Simulation summary

* Y3PdIn3Ge2 (P-62m): r²SCAN elastic shear modulus 38.4 GPa, Young's modulus (Y) 99.5 GPa, Poisson's ratio (μ) 0.30, mass density 7.16 g/cm^3, bulk modulus B 81.5 GPa, universal elastic anisotropy index 1.0
* tetragonal AlAgMg2Se4 (No. 121), +2.4% (001) biaxial strain, out-of-plane dimension fixed: r²SCAN softest optical mode frequency at q = 0 (negative if unstable) 50.80 cm-1, average high-frequency dielectric constant 5.018, orientationally averaged refractive index in the long-wavelength limit 2.240, refractive index difference ne − no -0.064
* Ti7Rh10Ga3 (Cm): r²SCAN ΔE vs. competing phases 44 meV/atom, electronic density of states at the Fermi level N(EF) 0.65 per eV per atom
* orthorhombic Ni5Co4Cu3 (No. 25): PBEsol formation energy from the elements 0.09 eV/atom
* trigonal Ga6Ac3O14 (No. 150): r²SCAN saturation magnetic polarisation Js 0.037 T, P(EF) -100 %
* monoclinic SrO2 (strontium peroxide) (No. 15), (110) surface, top layer O, then Sr: r²SCAN tensile surface stress τ averaged over in-plane directions 0.0 N/m
* orthorhombic Cu7Ni5La (No. 44): r²SCAN DOS(EF) 0.58 per eV per atom
* rhombohedral Cu2PtRh (No. 166): r²SCAN Curie temperature 68 K, magnetic ordering temperature in the mean-field approximation 95 K, paramagnetic Curie–Weiss temperature 95 K, spin-wave bandwidth 180 meV
* orthorhombic BeZn2O3 (No. 44): r²SCAN calculated bandgap 2.32 eV
* monoclinic SnCs2I4Br2 (No. 12): r²SCAN with spin–orbit coupling spin-splitting energy ΔE (VB) 0.00 meV, spin-splitting parameter α of the valence band 0.00 eV Å, spin splitting of the conduction band 0.00 meV, spin-splitting strength α in the conduction band 0.00 eV Å
* orthorhombic RuSbP (No. 31): SevenNet-0 (machine-learned potential) formation energy from the elements -0.41 eV/atom
* tetragonal AgCu4La2Ge3 (No. 115): r²SCAN ħω_p 4.11 eV, r.m.s. Fermi speed 6.03 ×10⁵ m/s, ρ0λ product 19.1 ×10⁻¹⁶ Ω m², ωp,min 3.18 eV, largest principal plasma frequency 4.50 eV, resistivity × MFP along the best axis 16.5 ×10⁻¹⁶ Ω m²
* AgCuGaF6 (C2/c): r²SCAN+U calculated bandgap 1.41 eV
* triclinic C14H12Cl2N2O (No. 2): r²SCAN+rVV10 elastic constant C45 2.6 GPa, elastic constant C46 0.3 GPa, elastic constant C56 0.6 GPa
* trigonal In2TeO6 (indium tellurate) (No. 150), Te_i: r²SCAN with HSE06 band edges (remark: further charges may be stable) ZPL (e⁻ capture at q = +6) 2.11 eV, Franck–Condon shift for electron capture at charge +6 0.80 eV, ⟨ħω⟩ (e⁻ capture, initial q = +6) 36 meV, lower limit of the Huang-Rhys parameter for electron capture at q = +6 22.0, classical nonradiative multiphonon (NMP) barrier for electron capture in charge state +6 0.54 eV, PL peak position for radiative electron capture by the +6 charge state 1.31 eV
* orthorhombic TaSbO4 (No. 52): r²SCAN (remark: has imaginary modes) ε_inf 5.28, optical index n 2.30, birefringence Δn 0.109, R (below Eg) 0.155, αel 11.5 Å³ per formula unit, maximum polar LO phonon wavenumber 799 cm-1; vs observed: TaSbO4 (stibiotantalite, Pna21): refractive index = 2.4 (single crystal, at 589 nm, middle principal value), size of the birefringence = 0.08 (single crystal, at 589 nm)
* stannite CdAg2GeSe4 (No. 121): r²SCAN+rVV10 elastic constant C11 64.7 GPa, elastic constant C12 50.1 GPa, elastic constant C13 49.8 GPa, elastic constant C33 69.8 GPa, elastic constant C44 13.6 GPa, elastic constant C66 20.7 GPa
* monoclinic GeVI4 (No. 12): r²SCAN+U+rVV10 germanium electric field gradient (Vzz) 0.82 ×10²¹ V/m², ηQ(Ge) 0.24, magnitude of CQ(Ge) 3.86 MHz, highest Ge NQR frequency 0.641 MHz, vanadium electric field gradient (Vzz) 0.30 ×10²¹ V/m², ηQ(V) 0.26
* alpha2-GaTi3: MACE-MPA-0 (machine-learned potential) softest optical mode frequency at q = 0 (negative if unstable) 105.8 cm-1
* trigonal NbNaCsF6 (No. 163): r²SCAN net magnetization 0.11 Bohr magnetons per atom
* orthorhombic Zn3Ag2La (No. 63): r²SCAN electron occupation of the 5d subshell per lanthanum atom 2.6, centre of gravity of the occupied La 5d states with respect to the Fermi energy -1.97 eV, electron occupation of the 4f subshell per lanthanum atom 0.2, centre of gravity of the occupied La 4f states with respect to the Fermi energy -1.31 eV, electron occupation of the 4d subshell per silver atom 9.8, centre of gravity of the occupied Ag 4d states with respect to the Fermi energy -5.21 eV
* monoclinic SiC2O4 (No. 15): LDA calculated bandgap 1.48 eV
* Sn2O5S (#114), substitutional Nd on the Sn site, site 8e, (x, y, z) = (0.01, 0.16, 0.13), μ limit with the lowest defect E_form: r²SCAN with HSE06 band edges E_form at the VBM (q = +1) -0.44 eV, E_form at the VBM (q = 0) 2.73 eV, E_form at the VBM (q = -1) 7.09 eV, E_form at the VBM (q = -2) 10.11 eV
* monoclinic CaAlSiN3 (CASN) (No. 4), electron transport: r²SCAN with spin–orbit coupling thermoelectric power (TEP) at 300 K with doping of 1e+18 per cubic centimetre -525 uV/K, thermoelectric power (TEP) at 300 K with doping of 1e+19 per cubic centimetre -328 uV/K, thermoelectric power (TEP) at 300 K with doping of 1e+20 per cubic centimetre -146 uV/K, thermoelectric power (TEP) at 300 K with doping of 1e+21 per cubic centimetre -35 uV/K
* rhombohedral Rb8H3Cl4F (No. 166): r²SCAN+rVV10 electron occupation of the 2p subshell per fluorine atom 5.8, F 2p-band center vs. VBM (occupied states) -2.79 eV
* orthorhombic AlGa2N3 (No. 44), O_N, 4d (0, 0.16, 0.76), growth limit minimizing the defect's ΔHf: r²SCAN with HSE06 band edges E_form at the VBM (q = +1) -1.60 eV, E_form at the VBM (q = 0) 2.13 eV, E_form at the VBM (q = -1) 6.57 eV
* rhombohedral RuV3Ta2 (No. 166): r²SCAN ħω_p 3.98 eV, r.m.s. Fermi speed 3.61 ×10⁵ m/s, ρ0λ product 12.0 ×10⁻¹⁶ Ω m², ωp,min 3.79 eV, largest principal plasma frequency 4.33 eV, resistivity × MFP along the best axis 10.4 ×10⁻¹⁶ Ω m²
* rhombohedral CuCo3Sc2 (No. 166): r²SCAN Re(ε) at 633 nm -4.1, imaginary permittivity ε″ at 633 nm 22
* monoclinic NH4VO2(SO4)·3H2O (No. 4), electron transport: r²SCAN with spin–orbit coupling (remark: The electrons are so heavy that they may hop rather than move in bands, which the calculation assumes) thermoelectric power (TEP) at 600 K with doping of 1e+18 per cubic centimetre -792 uV/K, thermoelectric power (TEP) at 600 K with doping of 1e+19 per cubic centimetre -593 uV/K, thermoelectric power (TEP) at 600 K with doping of 1e+20 per cubic centimetre -394 uV/K, thermoelectric power (TEP) at 600 K with doping of 1e+21 per cubic centimetre -192 uV/K
* tetragonal Co2CaGe2 (No. 139), constrained to the BaCo2Ge2 lattice: PBEsol+SOC N(E) within ~0.2 eV of EF 0.418 states/eV per atom
* monoclinic AuKCl2 (No. 12): DD-PBE0 calculated bandgap 7.32 eV
* orthorhombic CuLa2FrS4 (No. 63): HSE06 calculated direct gap Eg^dir 1.95 eV, calculated electronic band gap Eg with SOC included 1.91 eV, calculated Eg^dir (with SOC) 1.94 eV